[MACE-MPA-0 (machine-learned potential)] Al2In3B3P8 (P222): conventional cell volume = 302.9 Å³, number of formula units Z = 1
[DFT-r2SCAN] RuCrTa2 (Fm-3m): conventional cell volume = 242.6 Å³, number of formula units Z = 4